Simulation summary

Q: What does DFT (r2SCAN) give for tetragonal ZnNi(CN)4 in #132?
A: The density is 2.13 g/cm³, the energy above competing phases is 239 meV/atom and the cohesive energy is 5.41 eV/atom.